First-principles data

Rh6MnCr2 in C2/m was studied in r²SCAN, where its partial DOS of Cr 3d states at E_F per eV and Cr atom equals 0.74, its partial DOS of Mn 3d states at E_F per eV and Mn atom equals 0.38 and its partial DOS of Rh 4d states at E_F per eV and Rh atom equals 0.81.

AlV6Sb in Amm2 was studied in r²SCAN, where its occupation n_3d per V atom equals 4.0, its barycentre of the filled part of the V 3d band referenced to the Fermi energy equals -1.62 eV, its occupation n_3p per Al atom equals 2.6, its barycentre of the filled part of the Al 3p band referenced to the Fermi energy equals -2.79 eV, its occupation n_5s per Sb atom equals 1.5 and its barycentre of the filled part of the Sb 5s band referenced to the Fermi energy equals -11.10 eV.

AlGa2Tl2Sb5 in R3m was studied in r²SCAN, where its atomic volume equals 32.2 A^3/atom.

Within r²SCAN+U, Ca2Cr3O8 in P-1 (at 600 K) is found to have a heat-carrier mean free path (median) of 18 nm, a median heat-carrier speed of 4.0 km s⁻¹ and a τ_median of heat-conducting phonons of 4.2 ps.